scandium(III) tellurite (P2₁/c); r²SCAN; cell volume V 849.5 Å³; number of formula units Z 4; volume per atom 15.17 Å³
W7Ge3 (P4/mmm); r²SCAN; cell volume V (Z = 1) 154.8 Å³
ScAsO₃ (R3m); DFT-LDA; unit-cell volume (hexagonal axes, 15 atoms) 207.3 Å³
TmRhZrRuTe₂ (R3m); r2SCAN+rVV10; volume of the conventional unit cell (hexagonal axes) 381.2 Å³; number of formula units Z 3
α-lithium hexahydroaluminate; GGA-PBEsol; cell volume V (hexagonal axes, Z = 6) 511.2 Å³
Mo₄Pd₅Pt₃ (C2); r²SCAN; unit cell volume (24 atoms) 359.3 Å³; volume per atom 14.97 Å³
YSc₂In₃Se₆ (C2/m); SOGGA; volume of the unit cell (24 atoms) 593.5 Å³
K₃SmAs₂S₈ (C2/c); r²SCAN; unit cell volume (56 atoms) 1576 Å³
ZrHf5N6 (C2/m); PET-MAD-S 1.6 (machine-learned potential); unit cell volume (24 atoms) 281.2 Å³
Sr₂PoTe₄ (Cmmm); r2SCAN+rVV10; cell volume 566.6 Å³; number of atoms in the cell 14
diindium selenide (P3̄m1); GGA-PBEsol; volume of the unit cell 78.64 Å³; number of atoms in the cell 3
NiPdAu2In (P3m1); GGA-PBEsol; cell volume V 86.68 Å³; number of formula units Z 1; volume per atom 17.34 Å³
vacancy-ordered double perovskite cesium hexaiodotellurate; optB88-vdW; unit cell volume (Z = 4) 1615 Å³; volume per atom 44.85 Å³
HfZrC2 (P63/mmc); GGA-PBEsol; unit cell volume 99.73 Å³; number of formula units Z 2
Sc2AlInN4 (Cm); r2SCAN+D3(BJ)-ATM; conventional cell volume 173.8 Å³; number of atoms in the cell 16
Li₂PtC₂ (P3̄m1); SevenNet-0 (machine-learned potential); conventional cell volume 71.48 Å³; number of formula units Z 1